With r2SCAN, without spin-orbit coupling, at 300 K, we obtain for AlYCO (space group No. 186) an electron DOS mass of 1.50 m₀ and a m*_DOS,h of 1.87 m₀.